| Crystal | Symmetry | Functional | Result |
|---|---|---|---|
| Ti2PtCuGa2 | P-6m2 | DFT-r2SCAN | net magnetization 0.3 μB/atom |
| NiCu3Au4 | Pmmm | DFT-r2SCAN | real permittivity ε′ at 633 nm -13; Im(ε) at 633 nm 13 |
| NbPt8Ga2 | C2/m | DFT-r2SCAN | electric field gradient Vzz at Nb -2.77 ×10²¹ V/m²; niobium electric field gradient (EFG) asymmetry parameter 0.57; unsigned quadrupole coupling constant (QCC) of Nb 21.5 MHz; highest ν_NQR(Nb) 3.48 MHz; electric field gradient Vzz at Ga 4.91 ×10²¹ V/m²; gallium electric field gradient (EFG) asymmetry parameter 0.62 |
| La3SnO | Cmmm | r2SCAN+rVV10 | first-neighbor distance r(La–O) 2.46 Å; first-neighbor distance r(La–Sn) 3.49 Å |